{"formula": "NaAgF4", "sg": "I4/mcm", "case": "gap: G0W0, wavelength: 193, thickness: 500", "xc": "DFT-r2SCAN", "calculated Kane parameter E_p for the transition across the lowest direct bandgap [eV]": 0.00}